1. Cs2MnO3 (C2/m): DFT-r2SCAN density 3.70 g/cm³, cohesive energy 3.93 eV/atom
2. intermetallic MnCo2Pt (#123): DFT-r2SCAN density 11.64 g/cm³, cohesive energy 4.80 eV/atom, states at Fermi level 0.561 per eV per atom
3. P4S5 (P1): r2SCAN+D4 density 1.97 g/cm³, energy above competing phases 32 meV/atom [experiment: P4S5 (α, P21): density 2.17 g/cm³ (298 K, monoclinic)]
4. iron beryllium arsenide Fe6BeAs (#225): DFT-r2SCAN density 7.44 g/cm³, energy above competing phases 61 meV/atom, cohesive energy 4.35 eV/atom, states at Fermi level 0.41 per eV per atom
5. RbCuF3 (P4/mbm): r2SCAN+rVV10 density 4.95 g/cm³, energy above competing phases -48 meV/atom, cohesive energy 3.95 eV/atom
6. FeSbSe (#31): DFT-r2SCAN density 7.53 g/cm³, energy above competing phases 128 meV/atom, cohesive energy 3.39 eV/atom, states at Fermi level 0.05 per eV per atom [experiment: FeSbSe (arsenopyrite type, P21/c): density 7.65 g/cm³ (298 K, X-ray density)]
7. Lu2CrFeSi4 (Amm2): DFT-r2SCAN density 7.34 g/cm³, cohesive energy 4.97 eV/atom, states at Fermi level 0.24 per eV per atom
8. cesium molybdenum sulfide CsMo3S3 (#176): r2SCAN+rVV10 density 5.24 g/cm³, energy above competing phases -61 meV/atom, cohesive energy 4.97 eV/atom
9. BaMnO4 (I41/a): DFT-r2SCAN density 4.58 g/cm³, cohesive energy 4.95 eV/atom, states at Fermi level 0.36 per eV per atom [experiment: BaMnO4 (Pnma): density 4.85 g/cm³]
10. BaSrPdH4 (Pnma): DFT-r2SCAN density 5.09 g/cm³, energy above competing phases 1 meV/atom, cohesive energy 3.10 eV/atom
11. Rb4MnSeCl4 (#156): r2SCAN+rVV10 density 3.18 g/cm³, energy above competing phases 48 meV/atom, cohesive energy 3.44 eV/atom
12. YPt2Pb (P63/mmc): DFT-r2SCAN density 13.53 g/cm³, cohesive energy 5.44 eV/atom, states at Fermi level 0.48 per eV per atom
13. K2BrClF2 (#12): r2SCAN+rVV10 density 2.37 g/cm³, energy above competing phases 52 meV/atom, cohesive energy 3.06 eV/atom
14. barium calcium bromide BaCa2Br6 (#14): r2SCAN+rVV10 density 3.76 g/cm³, energy above competing phases 43 meV/atom, cohesive energy 4.06 eV/atom
15. lithium lanthanum silicide LiLaSi (#194): DFT-r2SCAN density 4.12 g/cm³, cohesive energy 4.00 eV/atom, states at Fermi level 0.121 per eV per atom
16. potassium strontium bismuth oxide KSr3BiO6 (#167): DFT-r2SCAN density 5.72 g/cm³, energy above competing phases 1 meV/atom, cohesive energy 4.60 eV/atom
17. intermetallic Nb5VSn2 (#115), non-spin-polarized: DFT-PBE density 8.55 g/cm³, cohesive energy 5.97 eV/atom, states at Fermi level 1.83 per eV per atom
18. thallium radium cobalt fluoride TlRaCoF6 (#216): r2SCAN+U density 7.04 g/cm³, energy above competing phases 40 meV/atom
19. BiCdO2Br (#63): vdW-DF3-opt2 density 7.48 g/cm³, energy above competing phases 46 meV/atom
20. intermetallic Sc4ZrTl3 (#140): DFT-r2SCAN density 7.89 g/cm³, energy above competing phases 2 meV/atom, cohesive energy 3.85 eV/atom, states at Fermi level 0.75 per eV per atom
21. cesium chromium iodide CsCrI3 (#15): DFT-r2SCAN density 4.57 g/cm³, cohesive energy 2.69 eV/atom
22. rubidium zinc sulfide Rb2ZnS2 (#72): DFT-r2SCAN density 3.46 g/cm³, energy above competing phases -51 meV/atom, cohesive energy 3.03 eV/atom
23. beryllium chromium oxide BeCrO4 (#82), non-spin-polarized: DFT-PBE density 2.05 g/cm³, cohesive energy 5.45 eV/atom
24. LiCa3NbN4 (P-1): DFT-r2SCAN density 3.35 g/cm³, energy above competing phases 26 meV/atom, cohesive energy 4.93 eV/atom
25. scandium platinum gallium germanide Sc3PtGa3Ge2 (#189): DFT-r2SCAN density 7.24 g/cm³, energy above competing phases 0 meV/atom, cohesive energy 4.62 eV/atom, states at Fermi level 0.51 per eV per atom
26. calcium vanadium oxide Ca4VO5 (#166): r2SCAN+U density 3.76 g/cm³, energy above competing phases 19 meV/atom
27. potassium nickel ruthenium oxide KNiRuO4 (#2): r2SCAN+U density 4.46 g/cm³
28. Rb2KCoF6 (Fm-3m): DFT-r2SCAN density 3.91 g/cm³, cohesive energy 4.01 eV/atom
29. TlYSe2 (R-3m): r2SCAN+rVV10 density 6.54 g/cm³, energy above competing phases -58 meV/atom, cohesive energy 4.63 eV/atom [experiment: TlYSe2 (monoclinic): density 6.34 g/cm³ (X-ray)]
30. LiBiOI2 (#129): rev-vdW-DF2 density 6.13 g/cm³, energy above competing phases 51 meV/atom
31. CoBr2·2H2O (#12): r2SCAN+U+rVV10 density 3.48 g/cm³, energy above competing phases -2 meV/atom [experiment: density 3.388 g/cm³ (single crystal, 298 K, X-ray density, X-ray Weissenberg)]
32. YB2C2 (#127): DFT-PBE density 4.37 g/cm³, energy above competing phases -21 meV/atom, cohesive energy 6.93 eV/atom, states at Fermi level 0.19 per eV per atom